Simulation summary

Compound & Space group & Theory & Result \\
\hline
lithium metaphosphate & Aem2, orthorhombic & hybrid DFT (HSE06) & conventional cell volume (20 atoms) 241.2 Å³ \\
Al$_2$B$_2$N$_2$SbAs & Cm, monoclinic & DFT-PBEsol & volume of the unit cell (Z = 2) 213.3 Å³; volume per atom 13.33 Å³ \\
ScFe6Ge4 & R-3m & DFT (r2SCAN) & unit cell volume (hexagonal axes, 33 atoms) 449.1 Å³; volume per atom 13.61 Å³ \\
CsKRb$_2$Ca$_4$As$_4$ & I4mm, tetragonal & PET-OMAD-S (machine-learned potential) & cell volume V 819.5 Å³; number of formula units Z 2; volume per atom 34.15 Å³ \\